With DFT (r2SCAN), we obtain for B2 Ir1 La2 N2 Ru1 (space group P-4m2) a C11 of 248 GPa, a C12 of 162 GPa, a C13 of 137 GPa, a C33 of 301 GPa, a C44 of 73.3 GPa and a C66 of 102 GPa. With DFT (r2SCAN), we obtain for Ba4GaSn (space group P-1) a C45 of 1.3 GPa, a C46 of -0.7 GPa and a C56 of 1.3 GPa. Calculations on As1 Ga2 Pd8 (space group C2/m) with DFT (r2SCAN) yield a C11 of 168 GPa, a C12 of 131 GPa, a C13 of 137 GPa, a C22 of 231 GPa, a C23 of 145 GPa and a C33 of 213 GPa. With r²SCAN+U, we obtain for Ni6 O7 (space group P-1) a C11 of 307 GPa, a C12 of 126 GPa, a C13 of 111 GPa, a C22 of 327 GPa, a C23 of 105 GPa and a C33 of 280 GPa. Calculations on TaRhCu4 (space group F-43m) with DFT (r2SCAN) yield a C11 of 355 GPa, a C12 of 147 GPa and a C44 of 80.4 GPa. With DFT (r2SCAN), we obtain for Al2 Hf1 Ir2 Mn2 Ta1 (space group P-4m2) a C11 of 302 GPa, a C12 of 67.0 GPa, a C13 of 157 GPa, a C33 of 220 GPa, a C44 of 112 GPa and a C66 of 21.7 GPa. Calculations on C14H26N2O12Zn (space group P-1) with r²SCAN+rVV10 yield a C45 of 6.0 GPa, a C46 of -5.2 GPa and a C56 of -1.1 GPa. With DFT (r2SCAN), we obtain for B2 Be2 F1 K1 O6 Sr1 (space group P6_3/m) a C11 of 228 GPa, a C12 of 79.9 GPa, a C13 of 59.0 GPa, a C33 of 127 GPa and a C44 of 27.0 GPa. Calculations on Pt5 Zn3 (space group Cmmm) with DFT (r2SCAN) yield a C44 of 105 GPa, a C55 of 86.3 GPa and a C66 of 93.9 GPa. Calculations on Zn2SnSiN4 (space group I-4) with DFT (r2SCAN) yield a C16 of -1.8 GPa. Calculations on Nb3 Te2 (space group P2_1/m) with DFT (r2SCAN) yield a C46 of 7.0 GPa. Calculations on Mn3 Se6 Ti1 (space group R3) with DFT (r2SCAN) yield a C15 of 1.7 GPa. With DFT (r2SCAN), we obtain for Ga3 Ge1 Y3 (space group Imm2) a C11 of 169 GPa, a C12 of 44.3 GPa, a C13 of 35.6 GPa, a C22 of 118 GPa, a C23 of 41.4 GPa and a C33 of 179 GPa. Calculations on Ca4ZrTi3Ge4O20 (space group P-1) with DFT (r2SCAN) yield a C45 of -1.5 GPa, a C46 of -13.0 GPa and a C56 of 14.6 GPa. With r²SCAN+rVV10, we obtain for C16H12BrNO (space group P-1) a C44 of 9.6 GPa, a C55 of 7.9 GPa, a C66 of 7.3 GPa, a C14 of 1.3 GPa, a C15 of -0.3 GPa and a C16 of -1.4 GPa. With DFT (r2SCAN), we obtain for Rh2 Sr5 (space group C2/c) a C44 of 19.2 GPa, a C55 of 17.7 GPa, a C66 of 10.5 GPa, a C15 of 0.3 GPa, a C25 of -3.0 GPa and a C35 of -3.4 GPa.